Simulation summary

With PBE+D3, we obtain for B3 AlAs a unit cell volume of 185.2 Å³ and a number of atoms in the cell of 8.

With r2SCAN+SOC, we obtain for Rb2AuBi (Cmcm) a unit cell volume of 633.7 Å³ and a number of atoms in the cell of 16.

With r2SCAN+rVV10, we obtain for Ba2IrCl (R-3m) a unit cell volume (hexagonal axes, 12 atoms) of 388.2 Å³.

With PBE, we obtain for Ta3Te4 (P63/m) a unit cell volume (14 atoms) of 366.2 Å³ and a volume per atom of 26.16 Å³.